| Compound | Symmetry | Functional | Resistivity temperature coefficient α at 300 K [% per K] | Electrical resistivity at 77 K [μΩ cm] | Electrical resistivity ρ at 300 K of a 8 nm wire oriented along the most favourable of the three axes [μΩ cm] | Current-weighted electron mean free path at 300 K [nm] | τ_Drude (300 K) [fs] | κ_e (Wiedemann–Franz, 300 K) [W/(m·K)] |
|---|---|---|---|---|---|---|---|---|
| Mg4Ir2GeSi | P-6m2 | PBEsol + SOC | 0.38 | 1.9 | 18 | 14 | 16 | 56 |
| Cu2HfIn | Fm-3m | r²SCAN | 0.35 | 2.5 | 23 | 10 | 12 | 58 |
| hexagonal Laves phase CaMg2 | - | r²SCAN | 0.37 | 1.7 | 28 | 14 | 22 | 59 |
| La3Pd2CuIn3 | P-62m | r²SCAN | 0.34 | 10 | 32 | 4.6 | 9.0 | 15 |
| cuprostibite (Cu2Sb) | - | PBEsol + SOC | 0.35 | 1.8 | 22 | 13 | 12 | 77 |
| Ni2AuSn4 | R-3m | r²SCAN | 0.35 | 1.8 | 20 | 14 | 15 | 74 |
| Ru2Al3 | I4/mmm | r²SCAN | 0.40 | 0.91 | 15 | 22 | 30 | 87 |
| MgRhB | P6222 | r²SCAN | 0.39 | 17 | 150 | 4.0 | 9.2 | 5.8 |
| ScZr3O | Pm-3m | r²SCAN | 0.37 | 7.8 | 61 | 2.4 | 5.6 | 15 |
| PrRhGe3 | I4mm | r²SCAN | 0.36 | 4.6 | 48 | 7.7 | 11 | 27 |
| CaScPt2 | P4/mmm | PBEsol + SOC | 0.35 | 1.9 | 14 | 12 | 15 | 79 |
| BaPt2 | Fd-3m | r²SCAN | 0.34 | 6.3 | 60 | 8.9 | 15 | 25 |
| Mg3Ni2Ga | Fd-3m | r²SCAN | 0.37 | 1.5 | 30 | 14 | 23 | 64 |
| Au2Bi | Fd-3m | r²SCAN | 0.34 | 16 | 87 | 3.7 | 3.9 | 11 |
| ZrNiAl-type TbPdAl | - | r²SCAN | 0.35 | 7.1 | 28 | 4.3 | 8.7 | 19 |
| CaCu4In | F-43m | r²SCAN | 0.36 | 2.5 | 28 | 9.2 | 13 | 51 |
| Ni2Si | P-62m | r²SCAN | 0.38 | 1.8 | 23 | 12 | 22 | 54 |